1. tetragonal YPt3Sb in I4mm: r²SCAN ρλ figure of merit along the worst transport axis 20.6 ×10⁻¹⁶ Ω m²
2. monoclinic Y6InSe5 in C2/m: r2SCAN+rVV10 CIELAB lightness L* 69, a* value 0.00, CIELAB b* 4, C*_ab 4
3. grumiplucite (Bi2HgS4) in C2/m: r2SCAN+rVV10 net spin moment 0.00 μB/atom
4. rhombohedral Sc4HfN4 in R-3m: PBEsol + SOC temperature coefficient of resistance (TCR) at 300 K 0.48 % per K, resistivity ρ at T = 77 K 1.2 μΩ cm, resistivity of a 8 nm nanowire along the most favorable of the three axes at 300 K 29 μΩ cm, current-weighted electron mean free path at 300 K 7.5 nm, τ_Drude (300 K) 15 fs, electronic heat conductivity λ_e at 300 K by the Wiedemann–Franz–Lorenz law 31 W/m-K